Simulation summary

rhombohedral NaPa₃P₄ (R3̄m, rhombohedral) by DFT-r2SCAN → net magnetic moment 0.00 μB per formula unit
rhombohedral MnFe₃Ni (R3m, rhombohedral) by HSE12s (remark: another spin order may be lower) → net magnetic moment 13.47 μB/formula unit
orthorhombic BaThS₃ (Pnma, orthorhombic) by r²SCAN+rVV10 → net magnetic moment 0.00 μB per formula unit
monoclinic MnFe₄Ni₃ (C2, monoclinic) by DFT-r2SCAN (remark: another spin order may be lower) → total magnetic moment 17.02 μB per formula unit
NiAs-type manganous oxide (P6₃/mmc, hexagonal) by r²SCAN+rVV10 → net moment per formula unit 0.00 μB
monoclinic Mg₃NiO₄ (Cm, monoclinic) by r²SCANh (remark: the magnetic order is undecided) → total spin moment per formula unit 0.00 μB
tetragonal SrCuF₄ (I4/mcm, tetragonal) by r²SCAN+U → net magnetisation per formula unit 0.00 μ_B
Heusler TiCo2Al (Fm-3m) by LDA+SOC → net moment per formula unit 0.64 μB
Rb3Cu2MnBr8 (P-3m1) by r²SCAN+U+rVV10 → net magnetic moment 4.00 μB/formula unit
tetragonal Pd₇IrS₈ (P4̄, tetragonal) by DFT-r2SCAN → magnetic moment per formula unit 0.00 μB
orthorhombic VMnIrPt (Pmmm, orthorhombic) by DFT-PBEsol (remark: doubtful; another spin order may be lower) → net moment per formula unit 1.37 μB
monoclinic Cu₄MnTe₃Se (Cm, monoclinic) by AM05 (remark: another spin order may be lower) → magnetic moment 3.05 μB per formula unit
MnRh (Pm-3m) by DFT-PBE (remark: other calculations of this phase find no net moment) → net magnetisation per formula unit 4.09 μ_B
C10H14CuN2O7S2 (P-1) by r²SCAN+rVV10 → net magnetisation per formula unit 0.00 μ_B
tetragonal CsNaO (P4/nmm, tetragonal) by DFT-HSE06 → magnetic moment per formula unit 0.00 μB
orthorhombic Sc₃InO₂ (Pmmn, orthorhombic) by DFT-r2SCAN → total spin moment 0.00 μB/formula unit
orthorhombic HfReSi₂ (Pbam, orthorhombic) by DFT-r2SCAN → net moment per formula unit 0.00 μB
tetragonal La₄Ga₂O (I4/mmm, tetragonal) by r²SCAN+rVV10 → net moment per formula unit 0.00 μB
BaGa2Se4 (I422) by rev-vdW-DF2 → magnetic moment 0.00 μB/formula unit
monoclinic Cd₂PCl₂ (P2₁/c, monoclinic) by DFT-PBE → magnetic moment 0.00 μB per formula unit
orthorhombic Ba₃MgO₄ (Cmcm, orthorhombic) by DFT-r2SCAN → net magnetic moment 0.00 μB per formula unit
tetragonal calcium dioxide (CaO₂) (I4/mmm, tetragonal) by r²SCAN0 → magnetic moment per formula unit 0.00 μB
tetragonal Y₄SiBi₃ (I4/mmm, tetragonal) by DFT-r2SCAN → magnetic moment 0.00 μB per formula unit
trigonal NaLiSiF₆ (P3̄1c, trigonal) by DFT-PBE → magnetic moment per formula unit 0.00 μB
monoclinic RbTiTaO₅ (P2₁/m, monoclinic) by DFT-r2SCAN → net magnetisation 0.00 μB per formula unit
CoMn (Pm-3m) by HSE12 → total magnetic moment 5.80 μB per formula unit
cubic Sr₃B₂N₄ (Pm3̄m, cubic) by DFT-r2SCAN → total spin moment 0.00 μB per formula unit
Ba2Te3 (P-1) by r²SCAN+rVV10 → magnetic moment 0.00 μB/formula unit
orthorhombic MoFeC (Fdd2, orthorhombic) by DFT-r2SCAN → net magnetisation per formula unit 2.51 μ_B
K2TiBr6 (Fm-3m) by DFT-PBE → magnetic moment per formula unit 0.00 μB
AmAs (R-3m) by PBEsol+SOC (remark: not the ground state) → total magnetic moment 0.00 μB per formula unit
cubic Hf₂TiAl (Fm3̄m, cubic) by DFT-HSE06 (remark: another spin order may be lower) → total magnetic moment 2.63 μB per formula unit